First-principles data

| compound | space group | functional | result |
|---|---|---|---|
| NbVN | P4/nmm | PBEsol | unit cell volume 68.46 Å³; number of atoms in the cell 6; volume per atom 11.41 Å³ |
| AgMgCuSe<sub>2</sub> | P2/c | PBEsol | unit cell volume 211.7 Å³; number of formula units Z 2 |